Computed values

WC-type ZrSe by GGA-PBEsol -> unit cell volume (Z = 1) 38.83 Å³, volume per atom 19.42 Å³
Sr2PdGa3 (No. 187) by SevenNet-0 (machine-learned potential) -> cell volume 154.0 Å³, number of atoms in the cell 6
LaGa2Al (Ama2) by r2SCAN meta-GGA -> unit-cell volume 349.9 Å³, number of formula units Z 4, volume per atom 21.87 Å³
SrCd6ZnAg3 (No. 38) by r2SCAN+D3(BJ)-ATM -> unit cell volume 477.2 Å³, number of formula units Z 2
Mg2PN3 (No. 36) by r2SCAN meta-GGA -> volume of the unit cell (Z = 4) 258.7 Å³
S (elemental sulfur) (No. 12) by GGA-PBE -> cell volume V 122.0 Å³, number of atoms in the cell 6
W3ReO12 (No. 229) by GGA-PBE -> volume of the conventional unit cell 447.6 Å³, number of atoms in the cell 32
GeP (germanium monophosphide) (No. 164) by rVV10 -> cell volume V 88.34 Å³, number of atoms in the cell 4
TaNbRu3 (No. 65) by r2SCAN meta-GGA -> unit cell volume 313.2 Å³, number of formula units Z 4
Ti2IrNi (No. 225) by r2SCAN meta-GGA -> unit cell volume (Z = 4) 227.4 Å³
Rb3SrMn2F9 (No. 164) by r2SCAN+U -> unit cell volume (Z = 1) 254.7 Å³, volume per atom 16.98 Å³
Zn2BiSb3 (P41) by r2SCAN+rVV10 -> unit cell volume (Z = 4) 755.5 Å³